Simulation summary

formula; space group; functional; remark; result
SnSTe; I2_12_12_1; SG4; -; "unit cell volume 391.5 Å³; number of formula units Z 4"
RbCuUSe4; P21/m; r²SCAN+rVV10; -; "unit cell volume 362.9 Å³; number of formula units Z 2"
IrPd2NiSi4; Pm; PBEsol; -; "unit cell volume 110.3 Å³; number of atoms in the cell 8"
GdRbO2; R-3m; PBEsol; -; unit cell volume (hexagonal axes, Z = 3) 239.3 Å³
BaAuP; P6_3/mmc; LDA; -; "unit cell volume (Z = 2) 146.7 Å³; volume per atom 24.45 Å³"
SrPtMnGe2; I-4m2; MACE-MPA-0 (machine-learned potential); -; "unit cell volume (10 atoms) 198.6 Å³; volume per atom 19.86 Å³"
RuBi2; Pnnm; r²SCAN+rVV10; -; "unit cell volume 142.3 Å³; number of formula units Z 2; volume per atom 23.72 Å³"
SeO2 (selenium dioxide); P2_12_12_1; r²SCAN+rVV10; -; "unit cell volume 171.7 Å³; number of formula units Z 4"
Sn2Pt2S4TeSe3; Cm; rVV10; -; "unit cell volume 574.6 Å³; number of formula units Z 2; volume per atom 23.94 Å³"
Sn2Si4CGe5; P3m1; PBEsol; -; "unit cell volume 258.6 Å³; number of formula units Z 1"
RaSrI4; P2_1; HSEsol; -; "unit cell volume 538.8 Å³; number of formula units Z 2"
SrMg2Ti2O7; Cm; rigid-ion Morse (force field); doubtful; "unit cell volume 268.7 Å³; number of formula units Z 2"
CsBe2(BO3)F2; R32; r2SCAN; -; "unit cell volume (hexagonal axes) 367.7 Å³; number of atoms in the cell 27"
Ac4RhH12; Im-3m; r2SCAN; -; "unit cell volume (34 atoms) 447.4 Å³; volume per atom 13.16 Å³"
ReO2Cl2; C2/m; r²SCAN+rVV10; -; "unit cell volume 378.6 Å³; number of formula units Z 4; volume per atom 18.93 Å³"
GaH2P3O10·2H2O; P2/c; HSE06+D3; -; "unit cell volume 452.8 Å³; number of formula units Z 2; volume per atom 10.29 Å³"
Cs3SrBiZrTe3; P-1; r2SCAN; -; "unit cell volume 872.8 Å³; number of formula units Z 2"
SrAgAl; P2_1/c; r2SCAN; -; "unit cell volume 310.0 Å³; number of atoms in the cell 12; volume per atom 25.83 Å³"
NaLiTlPO4; I-4; HSE06; -; "unit cell volume 214.8 Å³; number of formula units Z 2"
Al2AsP; R-3m; PBE; -; "unit cell volume (hexagonal axes) 209.6 Å³; number of formula units Z 3; volume per atom 17.47 Å³"
Mn2Pd3Ni3; P-4m2; PBE; -; "unit cell volume 106.5 Å³; number of formula units Z 1; volume per atom 13.31 Å³"
Ge4Si; I-4m2; r2SCAN; -; unit cell volume (20 atoms) 444.1 Å³
BaPbSn2O6; Pmm2; PBE+D3(BJ); -; "unit cell volume 145.0 Å³; number of atoms in the cell 10; volume per atom 14.50 Å³"
CsK3S2; P-4m2; HSE06; -; "unit cell volume 223.1 Å³; number of formula units Z 1; volume per atom 37.18 Å³"
AgWF8; P4/nmm; r²SCAN+U; -; unit cell volume (20 atoms) 447.0 Å³
MgMnF5; P-1; r²SCAN+U; -; "unit cell volume 173.9 Å³; number of atoms in the cell 14"
CsCl-type CaPd; Pm-3m; LDA; -; unit cell volume (Z = 1) 39.62 Å³
Np; Im-3m; MS-B86bl; -; unit cell volume (2 atoms) 33.16 Å³
ZrTiGe; I4/mmm; r2SCAN; -; "unit cell volume 217.3 Å³; number of atoms in the cell 12"
Fe5Ir; Cmmm; N12; -; unit cell volume (Z = 2) 141.3 Å³
Nb5Ag3; C2/m; PET-OMat-S (machine-learned potential); -; "unit cell volume (16 atoms) 291.1 Å³; volume per atom 18.20 Å³"
Li4Ni3FeO8; P-1; r²SCANh; -; "unit cell volume 135.2 Å³; number of formula units Z 1"